Simulation summary

Q: What does vdW-DF3-opt2 give for Zn3Sb6Se2S (Cm) (remark: doubtful: it includes the strain energy of another functional's geometry)?
A: The ΔE_mix vs. R3m ZnSb2Se and R3m ZnSb2S is -1.117 meV/atom.